DFT results

tetragonal PdCuAsO in P4/nmm, #129 by MS-PBEl => density of states within about 0.2 eV of the Fermi level 0.541 states/eV per atom
Ruddlesden-Popper Sr2TiO4 in I4/mmm, +2.25% shear strain between [001] and [110] by r²SCAN => energy relative to the unstrained cell 1.569 meV/atom, shear stress 1.635 GPa
WS2 (0001) (P63/mmc) on top of Ca3PN (110) (Pm-3m) by r²SCAN+rVV10 => work of separation 0.60 J/m², shortest distance across 2.89 Å
monoclinic NbRhTe2 in P21/c, #14 by r²SCAN+rVV10 => formation energy -0.5 eV per atom
trigonal RbLiReCl6 in P-31c, #163 by r²SCAN+rVV10 shifted to the HSE06 gap => refractive index at long wavelengths 1.77, electronic permittivity 3.12, refractive index at 589 nm 1.81, birefringence at long wavelengths 0.013, birefringence at 589 nm 0.022, Abbe number 22
K2BaRhO4 in I-4m2 by r²SCAN => theoretical band gap 1.2 eV
cubic Mn3Co in Pm-3m, #221 by r²SCAN (remark: doubtful) => formation energy 0.5 eV per atom
tetragonal AlNb4Mo5 in P4/mmm, #123 by PET-OMat-S (machine-learned potential) => formation energy -0.1 eV per atom
orthorhombic TlI3 (thallium triiodide) in Pnma, #62 by r²SCAN and r²SCAN+rVV10 => electronic permittivity 6.55, ionic permittivity 14.1, refractive index 2.56, birefringence 0.771, reflectance below the gap 0.192, electronic polarisability 24.4 Å³ per formula unit
orthorhombic Co2Se2ICl in Pmm2, #25 by r²SCAN+rVV10 => theoretical band gap with spin-orbit coupling 0.00 eV
Nb (110)–NiSi (011) interface by r²SCAN+rVV10 => spacing 1.63 Å
triclinic Ba2Ag2Se3 in P-1, #2, lead dopant on a silver site (site 2 of 2), substituted fraction x = 1/8 by MACE-MPA-0 (machine-learned potential) => substitution energy 0.5 eV
orthorhombic LaScO3 in Pnma by r²SCAN => shear modulus 86 GPa, Young's modulus 221 GPa
half-Heusler VCoGe by r²SCAN => gap slope with pressure 2.0 meV/GPa, theoretical gap slope with log volume -0.39 eV, theoretical least direct gap slope with log volume -0.61 eV, hydrostatic bulk modulus 194 GPa
tetragonal Pd2SeBr2 in I41/amd, #141 by r²SCAN+rVV10 => hole mass (in the ab plane) 1.8 m_e, hole mass (along c) 0.41 m_e
tetragonal ScPt6Zn in P4/mmm, #123 by r²SCAN => bulk modulus 227 GPa
AgAu6Sn2 in C2/m by r²SCAN => reflectance (450 nm) 67 %, reflectance (550 nm) 73 %, reflectance (633 nm) 75 %, reflectance (650 nm) 74 %
rhombohedral ScInO3 in R-3, #148, mobile holes (h⁺) by r²SCAN + spin-orbit coupling => highest power factor over relaxation time (300 K) 42 ×10¹⁰ W/(m K² s), highest power factor over relaxation time (600 K) 51 ×10¹⁰ W/(m K² s), highest power factor over relaxation time (900 K) 51 ×10¹⁰ W/(m K² s)
orthorhombic Sr4FeIrO8 in Cmmm, #65 by r²SCAN+U => log moment slope with log volume 0.03, hydrostatic bulk modulus 129 GPa
rhombohedral La2Rh2Zn15 (10-11) in R-3m, #166 by r²SCAN => work function 3.6 eV
tetragonal Hf2Pd9Bi in P4/mmm, #123 by r²SCAN => field gradient Vzz (Hf) -1.33 ×10²¹ V/m², field gradient's asymmetry (Hf) 0.00, quadrupole coupling size (Hf) 108 MHz, highest NQR line (Hf) 23.2 MHz, field gradient Vzz (Bi) 13.7 ×10²¹ V/m², field gradient's asymmetry (Bi) 0.00
monoclinic Ta5Cr in C2/m, #12, uniaxial strain ε = -2% along [001] by HSEsol => theoretical band gap 0.0 eV
NaLuS2 in R-3m, Lu on Na's site, in the growth that favours it most by r²SCAN with HSE06 band edges (remark: further charges may be stable) => formation energy with Fermi level in mid gap -2.02 eV
triclinic C15H10Br4N2 in P-1, #2 by r²SCAN+rVV10 => mean Bader charge (C) 0.02 e, mean Bader charge (H) 0.05 e, mean Bader charge (N) -0.28 e, mean Bader charge (Br) -0.07 e